First-principles data

Task: estimate the DFT (PBEsol) result for Co3Sr2Ge (space group #166).
Answer: bulk modulus 79 GPa